Calculated properties

- NiSi2 on Si(001), with segregated La: r2SCAN with HSE06 band edges (remark: this method failed its lab check) Φ_Bn -0.06 eV, Φ_Bp 1.18 eV
- Ni5InP (P4/mmm), (101) surface, ending in half a plane of Ni over Ni and Ni: r²SCAN vacuum work function 4.30 eV
- barium niobium vanadium oxide (Ba₃Nb₂VO₉) (P3̄m1): r2SCAN+U ratio of bulk to shear moduli (K/G) 1.53, longitudinal sound velocity v_L 6.53 km s⁻¹, shear sound velocity 3.86 km s⁻¹, average speed of sound 4.28 km s⁻¹, Debye temperature (Θ_D) 533 K, theoretical minimum κ_L 1.4 W m-1 K-1
- nickel aluminum silicide (Ni₂AlSi₃) (C222₁): r²SCAN V/N 12.9 Å3/atom
- intermetallic VPt₃ (Pm3̄m), Pt-site Na, 1 out of 24: GGA-PBEsol energy of substitution 1.93 eV
- Al1 As1 P1 Tl1 (Cm): r²SCAN V/N 25.0 Å3/atom
- melilite-type strontium zinc silicate, O-site N, multiplicity 2, Wyckoff letter c, fractional position 0, 0.5, 0.84: HSE (remark: further charges may be stable) E(0/−1) - E_VBM 2.06 eV, E_CBM - E(0/−1) 3.75 eV
- magnesium mercury telluride (MgHg₂Te₃) (Cc): GW (G0W0@r2SCAN) calculated band gap 1.21 eV
- Bi2GeO5 (Cmc21), -3.6% uniaxial strain along [010]: PBE0-1/3 calculated minimum direct band gap 5.360 eV [experiment: Bi2GeO5 (orthorhombic, Cmc21): optical gap 3.35 eV (powder, nanostructure, from absorption edge near 370 nm, nanosheet microflowers, UV-vis diffuse reflectance)]
- intermetallic HfZn₁₁Al (C2/m): r²SCAN bulk elastic modulus 107 GPa
- cubic calcium nitride, calculated at 600 K: r²SCAN lattice thermal conductivity 3.3 W m-1 K-1, κ_lat without phonon-isotope scattering 3.6 W m-1 K-1, phonon thermal conductivity for a grain size of 100 nm 2.7 W m-1 K-1, ρc_v 2.15 MJ/(m³ K), C_v-weighted anharmonic phonon linewidth as % of frequency 5.1
- intermetallic Pd₃CuAu₂ (Cmmm): r²SCAN ε″ (interband, 3 eV) 11, ε″ (interband, 5 eV) 5.0
- intermetallic YPdTl (P6̄2m): r²SCAN crystal density 9.99 g cm⁻³, formation energy with respect to competing phases -31 meV/atom, atomization energy per atom 4.16 eV/atom, DOS at E_F 0.75 per eV per atom
- rhombohedral cesium germanium chloride: r2SCAN+rVV10 EFG V_zz (Cs) 0.152 ×10²¹ V/m², Cs-site field-gradient asymmetry parameter 0.00, abs(C_Q) for Cs 0.013 MHz, highest Cs NQR frequency 0.003 MHz, EFG V_zz (Ge) -5.95 ×10²¹ V/m², Ge-site field-gradient asymmetry parameter 0.00
- amorphous Si52B42C6 at 2.485 g/cm³: r2SCAN+rVV10 (remark: a learned potential made the glass) constant-volume specific heat (harmonic approximation, 100 K) 0.263 kJ/(kg K), constant-volume specific heat (harmonic approximation, 150 K) 0.452 kJ/(kg K), constant-volume specific heat (harmonic approximation, 200 K) 0.613 kJ/(kg K), constant-volume specific heat (harmonic approximation, 250 K) 0.741 kJ/(kg K), constant-volume specific heat (harmonic approximation, 300 K) 0.841 kJ/(kg K), constant-volume specific heat (harmonic approximation, 400 K) 0.977 kJ/(kg K)
- N7 Na1 Si5 (P6₃mc): r²SCAN V/N 9.7 Å3/atom